Simulation summary

Within DFT (PBEsol), Al$_{2}$GaMn$_{2}$Ru (I4mm) is found to have a unit cell volume (24 atoms) of 306.8 Å³.
Within vdW-DF-cx, AlIrMgTi (F$\bar{4}$3m) is found to have a conventional cell volume of 240.7 Å³ and a number of atoms in the cell of 16.
Within DFT (PBEsol), AgAuIn$_{3}$Sn (Pmm2) is found to have a unit cell volume of 142.5 Å³ and a number of formula units Z of 1.
Fe$_{3}$O$_{8}$SbZn$_{2}$ (R$\bar{3}$m) was studied in r2SCAN meta-GGA, where its volume of the conventional unit cell (hexagonal axes) equals 472.7 Å³, its number of atoms in the cell equals 42 and its volume per atom equals 11.25 Å³.
BiLiNa$_{2}$O$_{4}$ (P2/c) was studied in r2SCAN meta-GGA, where its unit cell volume (16 atoms) equals 191.5 Å³.
Within r2SCAN+U+rVV10, Mn$_{2}$O$_{5}$Sr$_{2}$ (Pbam) is found to have a unit cell volume (Z = 2) of 223.9 Å³.
ZrMoN (P4/nmm) was studied in DFT (PBEsol), where its unit cell volume (Z = 2) equals 79.05 Å³.
Ba$_{2}$O$_{6}$TiZr (P4/mmm) was studied in SCAN, where its cell volume equals 137.5 Å³ and its number of formula units Z equals 1.
In3GaSe3S (P3m1) was studied in DFT-LDA, where its cell volume V equals 209.0 Å³, its number of formula units Z equals 1 and its volume per atom equals 26.13 Å³.
Within r2SCAN meta-GGA, YGa7N8 (Cm) is found to have a cell volume of 388.8 Å³ and a number of formula units Z of 2.
Co$_{2}$Zn$_{3}$Zr$_{2}$ (C2/m) was studied in r2SCAN meta-GGA, where its cell volume V equals 215.9 Å³ and its number of formula units Z equals 2.
Cu2InBSe4 (I-4) was studied in PBEsol+D3, where its cell volume (Z = 2) equals 323.9 Å³.